DFT results

C$_{15}$H$_{15}$FN$_4$O$_4$ (P$\bar{1}$); HSE; calculated electronic band gap 4.1 eV
K2VCl3F (Immm); GGA-PBEsol (remark: not the ground state); calculated electronic band gap 0.0 eV